When calcium platinum germanide (Ca8Pt2Ge) in Cm is calculated with r²SCAN, the shortest Ca–Pt distance is 2.92 Å and the shortest Ca–Ge distance is 3.12 Å. We ran r²SCAN on barium strontium zinc fluoride (BaSrZnF6) in P-31c and found that its shortest Zn–F distance is 2.05 Å, its shortest Sr–F distance is 2.40 Å and its shortest Ba–F distance is 2.62 Å. When potassium strontium chromium fluoride (KSrCrF6) in P-31c is calculated with r²SCAN+U, the shortest Cr–F distance is 1.92 Å, the shortest Sr–F distance is 2.43 Å and the shortest K–F distance is 2.64 Å. We ran r²SCAN on the Ti-Cu-Zn compound TiCu5Zn6 in Immm and found that its shortest Cu–Zn distance is 2.48 Å and its shortest Ti–Cu distance is 2.65 Å. We ran r²SCAN on YWO4Br in C2/m and found that its shortest W–O distance is 1.76 Å, its shortest Y–O distance is 2.28 Å and its shortest Y–Br distance is 2.88 Å. When Nb2NiSe4S2 in C2/m is calculated with r²SCAN+rVV10, the shortest Ni–Se distance is 2.31 Å and the shortest Nb–S distance is 2.50 Å. When Li3BrCl2 in Fdd2 is calculated with r²SCAN, the shortest Li–Cl distance is 2.36 Å and the shortest Li–Br distance is 2.51 Å. We ran r²SCAN+rVV10 on potassium radium bromide (K6RaBr8) in Fm-3m and found that its shortest Ra–Br distance is 3.26 Å and its shortest K–Br distance is 3.30 Å. When the Ti-Ga-Al compound Ti5Ga2Al in I4/mmm is calculated with r²SCAN, the shortest Ti–Ga distance is 2.78 Å and the shortest Ti–Al distance is 2.83 Å. When cesium protactinium telluride (CsPaTe2) in R-3m is calculated with r²SCAN+rVV10, the shortest Pa–Te distance is 3.15 Å and the shortest Cs–Te distance is 3.75 Å. We ran r²SCAN on sodium titanium sulfide (Na4TiS4) in P-421c and found that its shortest Ti–S distance is 2.28 Å and its shortest Na–S distance is 2.78 Å. We ran r²SCAN on Y2Ge3 in P4/mbm and found that its first-neighbor distance r(Ge–Ge) is 2.51 Å and its shortest Y–Ge distance is 2.91 Å. When tantalum niobium arsenide (TaNb2As) in I-4 is calculated with r²SCAN, the shortest Nb–As distance is 2.61 Å and the shortest Ta–As distance is 2.62 Å. When the Ca-Zn-Al compound CaZn5Al7 in Imm2 is calculated with r²SCAN, the first-neighbor distance r(Zn–Zn) is 2.57 Å, the first-neighbor distance r(Al–Al) is 2.64 Å, the shortest Zn–Al distance is 2.64 Å and the shortest Ca–Al distance is 3.21 Å. When the Au-In-Sn compound Au4InSn5 in Immm is calculated with r²SCAN, the shortest Au–Sn distance is 2.73 Å and the shortest Au–In distance is 2.81 Å. We ran r²SCAN on Mn2Au6Al in P42/mnm and found that its shortest Au–Al distance is 2.64 Å and its shortest Mn–Au distance is 2.75 Å. We ran r²SCAN+rVV10 on C11H14O8 in P21 and found that its shortest C–H distance is 1.09 Å and its shortest C–O distance is 1.20 Å. When TaTeSe in P21/m is calculated with r²SCAN+rVV10, the shortest Ta–Se distance is 2.58 Å and the shortest Ta–Te distance is 2.80 Å. We ran r²SCAN+U+rVV10 on scandium chromium iodide (ScCrI6) in P-31m and found that its shortest Cr–I distance is 2.76 Å and its shortest Sc–I distance is 2.86 Å. We ran r²SCAN+rVV10 on yttrium bismuth telluride (YBiTe) in P4/nmm and found that its first-neighbor distance r(Bi–Bi) is 3.08 Å and its shortest Y–Te distance is 3.17 Å. We ran r²SCAN on the Nd-Mn-Sn compound Nd3Mn4Sn4 in Immm and found that its shortest Mn–Sn distance is 2.77 Å and its shortest Nd–Sn distance is 3.24 Å. We ran r²SCAN on Mg2As2O7·2H2O in P21/c and found that its shortest H–O distance is 0.97 Å, its shortest As–O distance is 1.65 Å and its shortest Mg–O distance is 2.04 Å. We ran r²SCAN+rVV10 on Cs2KGaI4 in P2/m and found that its shortest Ga–I distance is 3.38 Å, its shortest K–I distance is 3.48 Å and its shortest Cs–I distance is 3.75 Å. When TlYSeS in P63mc is calculated with r²SCAN+rVV10, the shortest Y–S distance is 2.74 Å, the shortest Y–Se distance is 2.87 Å and the shortest Tl–Se distance is 3.23 Å.